wurtzite InP [No. 186] / GFN1-xTB (tight binding) / conventional cell volume (Z = 2): 106.8 Å³
PbGe9 [R3m] / DFT-r2SCAN / unit cell volume (hexagonal axes, Z = 3): 737.3 Å³
trigonal Na<sub>2</sub>SnF<sub>6</sub> [No. 162] / PET-MAD-S 1.6 (machine-learned potential) / unit-cell volume: 120.4 Å³ / number of formula units Z: 1
orthorhombic In<sub>2</sub>AlSb<sub>3</sub> [No. 59] / DFT-PBEsol / volume of the conventional unit cell (12 atoms): 308.6 Å³
rhombohedral Hg<sub>3</sub>BeTe<sub>4</sub> [No. 160] / PET-OMAD-S (machine-learned potential) / conventional cell volume (hexagonal axes): 752.7 Å³ / number of atoms in the cell: 24
GaB7N8 [Imm2] / rev-vdW-DF2 / conventional cell volume (Z = 2): 312.6 Å³
hexagonal close-packed Ag / EAM (force field) / unit cell volume: 34.43 Å³ / number of atoms in the cell: 2 / volume per atom: 17.21 Å³
monoclinic Tl<sub>3</sub>YBr<sub>6</sub> [No. 14] / r2SCAN+rVV10 / volume of the conventional unit cell: 689.4 Å³ / number of atoms in the cell: 20
rhombohedral CaMgS<sub>2</sub> [No. 166] / r2SCAN+rVV10 / volume of the unit cell (hexagonal axes): 240.7 Å³ / number of atoms in the cell: 12
chalcopyrite ZnSiP2 [I-42d] / PET-OMAD-S+D3(BJ) (machine-learned potential) / unit cell volume (16 atoms): 291.3 Å³
CoAuSi4 [R-3m] / PET-OMat-S (machine-learned potential) / unit-cell volume (hexagonal axes): 275.0 Å³ / number of atoms in the cell: 18
monoclinic Sc<sub>8</sub>Ni<sub>6</sub>InSn [No. 10] / HSEsol+SOC / conventional cell volume (Z = 1): 268.9 Å³
α-Mg<sub>2</sub>C<sub>3</sub> / DFT-PBEsol / unit cell volume: 124.8 Å³ / number of formula units Z: 2 / volume per atom: 12.48 Å³
fergusonite LuTaO<sub>4</sub> [No. 15] / DFT-HSE06 / volume of the unit cell (24 atoms): 285.3 Å³
tetragonal AgCuTlInTe<sub>4</sub> [No. 82] / BEEF-vdW / volume of the unit cell (Z = 2): 557.9 Å³
MnPtSb [F-43m] / DFT-PBE / conventional cell volume (Z = 4): 241.7 Å³ / volume per atom: 20.14 Å³
cubic ScAuZnAl [No. 216] / DFT (LDA) / unit cell volume: 256.4 Å³ / number of formula units Z: 4
NaAgF2 [P63/mmc] / DFT-r2SCAN / conventional cell volume (Z = 2): 105.6 Å³
hexagonal ScYO<sub>3</sub> [No. 194] / PET-MAD-S 1.6 (machine-learned potential) / unit cell volume (Z = 2): 140.6 Å³ / volume per atom: 14.06 Å³
trigonal AgZnGa [No. 156] / DFT-r2SCAN / unit-cell volume: 48.67 Å³ / number of atoms in the cell: 3
InGeSbSe4 [R3m] / r2SCAN+rVV10 / unit-cell volume (hexagonal axes, 21 atoms): 525.4 Å³
cubic Mo<sub>2</sub>N [No. 227] / DFT-r2SCAN / volume of the unit cell: 575.0 Å³ / number of formula units Z: 16
monoclinic Zn<sub>8</sub>Se<sub>2</sub>TeS<sub>5</sub> [No. 6] / DFT-PBE / conventional cell volume: 352.2 Å³ / number of formula units Z: 1
orthorhombic Pd<sub>4</sub>GeP [No. 62] / DFT-r2SCAN / volume of the unit cell (Z = 4): 351.4 Å³ / volume per atom: 14.64 Å³